Simulation summary

BeCN2(201) slab (Cc)
functional: r2SCAN+rVV10
remark: perhaps lowered by a distortion
surface energy: 1.9 J/m2